DFT results

Q: What does r2SCAN give for Ca2Ni2P (C2/c)?
A: The real part of the dielectric constant at a wavelength of 633 nm is 1.8 and the Im(ε) at 633 nm is 15.

Task: estimate the r2SCAN result for Cu2GaPd8 (#12).
Answer: real part of the dielectric constant at a wavelength of 633 nm -11 and Im(ε) at 633 nm 20

Task: estimate the r2SCAN result for Ge2IrRuSr (#119).
Answer: real part of the dielectric constant at a wavelength of 633 nm 4.5 and Im(ε) at 633 nm 15

Task: estimate the r2SCAN result for Cu2AgAu2 (P4/mbm).
Answer: real part of the dielectric constant at a wavelength of 633 nm -9.9 and Im(ε) at 633 nm 11

Q: What does r2SCAN give for GeHf2Ni (#11)?
A: The real part of the dielectric constant at a wavelength of 633 nm is -1.2 and the Im(ε) at 633 nm is 15.

Q: What does r2SCAN give for Au4Cu5 (#2)?
A: The real part of the dielectric constant at a wavelength of 633 nm is -9.2 and the Im(ε) at 633 nm is 8.6.

Q: What does r2SCAN give for AlCoIrY2 (#44)?
A: The real part of the dielectric constant at a wavelength of 633 nm is 0.55 and the Im(ε) at 633 nm is 19.

Q: What does r2SCAN+rVV10 give for InS6Ti3 (#164)?
A: The real part of the dielectric constant at a wavelength of 633 nm is 6.2 and the Im(ε) at 633 nm is 16.

Q: What does r2SCAN give for As3GePt4Sr2 (#115)?
A: The real part of the dielectric constant at a wavelength of 633 nm is -4.4 and the Im(ε) at 633 nm is 13.

Q: What does r2SCAN give for GaHf2Zn2 (#12)?
A: The real part of the dielectric constant at a wavelength of 633 nm is 1.7 and the Im(ε) at 633 nm is 16.

Task: estimate the r2SCAN result for CuMnS2 (I-42d).
Answer: real part of the dielectric constant at a wavelength of 633 nm 2.7 and Im(ε) at 633 nm 0.52

Task: estimate the r2SCAN result for Gd2PtRu (#123).
Answer: real part of the dielectric constant at a wavelength of 633 nm -2.2 and Im(ε) at 633 nm 21

Q: What does r2SCAN give for Nb4Ni6Ta3 (#166)?
A: The real part of the dielectric constant at a wavelength of 633 nm is -2.7 and the Im(ε) at 633 nm is 24.

Task: estimate the r2SCAN result for Cu2HfPd5 (#139).
Answer: real part of the dielectric constant at a wavelength of 633 nm 1.1 and Im(ε) at 633 nm 29

Task: estimate the r2SCAN result for MgPtYZn (#216).
Answer: real part of the dielectric constant at a wavelength of 633 nm -7.2 and Im(ε) at 633 nm 5.2

Q: What does r2SCAN give for Au4ZnGa (Cmc21)?
A: The real part of the dielectric constant at a wavelength of 633 nm is -20 and the Im(ε) at 633 nm is 20.

Task: estimate the r2SCAN result for Ba2AgAl7 (P-4m2).
Answer: real part of the dielectric constant at a wavelength of 633 nm 1.3 and Im(ε) at 633 nm 30

Q: What does r2SCAN give for Al2Ba3Zn4 (#12)?
A: The real part of the dielectric constant at a wavelength of 633 nm is -4.8 and the Im(ε) at 633 nm is 12.

Q: What does r2SCAN give for Y6IrAg5 (Cmmm)?
A: The real part of the dielectric constant at a wavelength of 633 nm is -3.1 and the Im(ε) at 633 nm is 8.3.

Task: estimate the r2SCAN result for Zr2Rh2Zn (Immm).
Answer: real part of the dielectric constant at a wavelength of 633 nm 2.0 and Im(ε) at 633 nm 18

Q: What does r2SCAN give for AuBa2In3Sn4 (#115)?
A: The real part of the dielectric constant at a wavelength of 633 nm is -3.5 and the Im(ε) at 633 nm is 23.

Task: estimate the r2SCAN result for NbNi2Rh (#59).
Answer: real part of the dielectric constant at a wavelength of 633 nm 11 and Im(ε) at 633 nm 36

Q: What does r2SCAN+rVV10 give for C3Y3Zn (#51)?
A: The real part of the dielectric constant at a wavelength of 633 nm is 0.75 and the Im(ε) at 633 nm is 9.3.

Task: estimate the r2SCAN result for AgCa2Cu4Ga3 (#115).
Answer: real part of the dielectric constant at a wavelength of 633 nm -15 and Im(ε) at 633 nm 8.9

Q: What does r2SCAN give for FeNbRuZn (#119)?
A: The real part of the dielectric constant at a wavelength of 633 nm is 4.6 and the Im(ε) at 633 nm is 25.

Q: What does r2SCAN give for Zr2BC (Cmcm)?
A: The real part of the dielectric constant at a wavelength of 633 nm is 6.3 and the Im(ε) at 633 nm is 16.

Q: What does r2SCAN give for O2Ta (#61)?
A: The real part of the dielectric constant at a wavelength of 633 nm is 6.3 and the Im(ε) at 633 nm is 16.

Task: estimate the r2SCAN result for Mg4PtBi (C2/c).
Answer: real part of the dielectric constant at a wavelength of 633 nm -3.1 and Im(ε) at 633 nm 21

Task: estimate the r2SCAN result for LaY4Se5 (C2/m).
Answer: real part of the dielectric constant at a wavelength of 633 nm -4.3 and Im(ε) at 633 nm 2.7

Task: estimate the r2SCAN result for Au2FePd2 (#139).
Answer: real part of the dielectric constant at a wavelength of 633 nm -11 and Im(ε) at 633 nm 16

Q: What does r2SCAN give for IrSi2Sr2 (#12)?
A: The real part of the dielectric constant at a wavelength of 633 nm is 3.8 and the Im(ε) at 633 nm is 12.

Q: What does r2SCAN give for La2RuOsP2O2 (P-4m2)?
A: The real part of the dielectric constant at a wavelength of 633 nm is 12 and the Im(ε) at 633 nm is 18.